Computed values

- lanthanum oxytelluride [I4/mmm], ε_[110] = +2.25%, uniaxial: GGA-PBEsol theoretical band gap 1.95 eV
- BaIrO5 [P-1]: HSE06 hybrid DFT theoretical band gap 1.45 eV
- half-Heusler DyPdBi: HSE06 hybrid DFT (remark: 4f levels left out) theoretical band gap 0.24 eV
- CuWO3 [P-4], ISPIN = 1: r2SCAN meta-GGA theoretical band gap 0.00 eV
- Mg3SnTe4 [I-42m]: r²SCAN+rVV10 theoretical band gap 1.10 eV
- Sc2Rh6B [Fm-3m], (111) slab, d_slab = 13.7 Å: r2SCAN meta-GGA theoretical band gap 0.00 eV
- Cr2MoCo5 [Cmmm]: GGA-PBEsol theoretical band gap 0.00 eV
- LuV0.625Ni0.375O3 [Pnma], random alloy: HSE06 hybrid DFT theoretical band gap 1.48 eV